## CrMoSe₄ (chromium molybdenum selenide) (P-6m2)
r²SCAN+rVV10 results
cell volume: 123.5 Å³
number of atoms in the cell: 6

## Ir₅Zn₂SiB₂ (P4/mbm)
r2SCAN meta-GGA results
cell volume: 247.8 Å³
number of atoms in the cell: 20

## GeCSi₆ (Cmm2)
r2SCAN meta-GGA results
cell volume: 300.1 Å³
number of formula units Z: 2

## RbGaH₄ (rubidium gallium hydride) (F-43m)
HISS results
cell volume: 432.3 Å³
number of atoms in the cell: 24
volume per atom: 18.01 Å³

## Pt₂O (platinum oxide) (P-3m1)
DFT (PBE) results
cell volume: 40.94 Å³
number of atoms in the cell: 3

## BeZnGe₂P₂As₂ (P1)
PET-OMat-S (machine-learned potential) results
cell volume (Z = 1): 163.2 Å³

## Y₂Ir₅P₂ (yttrium iridium phosphide) (R-3m)
r2SCAN meta-GGA results
cell volume (hexagonal axes, Z = 6): 895.9 Å³

## Sr₂CdO₃ (strontium cadmium oxide) (Immm)
r2SCAN meta-GGA results
cell volume (12 atoms): 188.1 Å³
volume per atom: 15.67 Å³